r2SCAN+U gives TiYbF6 in P-1, no. 2 an energy above hull of 17 meV/atom, a states at Fermi level of 0.79 per eV per atom, an unenhanced Sommerfeld coefficient of 14.80 mJ/(mol K²) and a density of 4.24 g/cm³.

r2SCAN predicts that Ga2FeSc6 in P-62m, no. 189 has an energy above hull of 40 meV/atom, a cohesive energy of 4.18 eV/atom, a states at Fermi level of 0.58 per eV per atom, an unenhanced Sommerfeld coefficient of 12.24 mJ/(mol K²) and a density of 4.16 g/cm³.

r2SCAN+rVV10 gives Y3SbS in Cmcm an energy above hull of 0.0 meV/atom, a cohesive energy of 5.31 eV/atom, a states at Fermi level of 0.52 per eV per atom, an unenhanced Sommerfeld coefficient of 6.10 mJ/(mol K²), a density of 5.46 g/cm³ and a formation energy with spin-orbit coupling of -1.530 eV/atom.

r2SCAN gives AlZn3Ca3 in C2/m, no. 12 an energy above hull of 18 meV/atom, a cohesive energy of 2.32 eV/atom, a states at Fermi level of 0.55 per eV per atom, an unenhanced Sommerfeld coefficient of 9.10 mJ/(mol K²) and a density of 3.36 g/cm³.

r2SCAN gives Sn8Au6Ba in R-3, no. 148 an energy above hull of 132 meV/atom, a cohesive energy of 3.40 eV/atom, a states at Fermi level of 0.44 per eV per atom, an unenhanced Sommerfeld coefficient of 15.5 mJ/(mol K²), a density of 9.37 g/cm³ and a formation energy with spin-orbit coupling of -0.164 eV/atom.

r2SCAN gives AlCo4Sc5 in P4/mmm, no. 123 an energy above hull of 4 meV/atom, a cohesive energy of 4.61 eV/atom, a states at Fermi level of 0.43 per eV per atom, an unenhanced Sommerfeld coefficient of 10.0 mJ/(mol K²) and a density of 4.94 g/cm³.

r2SCAN+rVV10 gives CoMnTe in Cmcm an energy above hull of 305 meV/atom, a cohesive energy of 3.73 eV/atom, a states at Fermi level of 0.59 per eV per atom, an unenhanced Sommerfeld coefficient of 4.14 mJ/(mol K²), a density of 7.03 g/cm³ and a formation energy with spin-orbit coupling of -0.071 eV/atom.

r2SCAN gives BiPdHo in F-43m, no. 216 (remark: 4f levels left out) an energy above hull of 0.0 meV/atom, a states at Fermi level of 0.006 per eV per atom, an unenhanced Sommerfeld coefficient of 0.042 mJ/(mol K²), a density of 10.85 g/cm³ and a formation energy with spin-orbit coupling of -1.023 eV/atom.

r2SCAN predicts that CrMn3S6 in R-3, no. 148 has an energy above hull of 72 meV/atom, a cohesive energy of 3.98 eV/atom, a states at Fermi level of 0.36 per eV per atom, an unenhanced Sommerfeld coefficient of 8.5 mJ/(mol K²) and a density of 3.72 g/cm³.

r2SCAN gives ZrHfSi2 in Pmc21, no. 26 an energy above hull of 2 meV/atom, a cohesive energy of 6.26 eV/atom, a states at Fermi level of 0.21 per eV per atom, an unenhanced Sommerfeld coefficient of 1.92 mJ/(mol K²), a density of 7.82 g/cm³ and a formation energy with spin-orbit coupling of -0.918 eV/atom.

r2SCAN predicts that InAg2Sc2 in P4/mbm, no. 127 has an energy above hull of 49 meV/atom, a cohesive energy of 3.59 eV/atom, a states at Fermi level of 0.63 per eV per atom, an unenhanced Sommerfeld coefficient of 7.45 mJ/(mol K²) and a density of 6.79 g/cm³.

r2SCAN predicts that Y3InO in P4/nmm has an energy above hull of 54 meV/atom, a cohesive energy of 5.05 eV/atom, a states at Fermi level of 0.31 per eV per atom, an unenhanced Sommerfeld coefficient of 3.65 mJ/(mol K²) and a density of 5.64 g/cm³.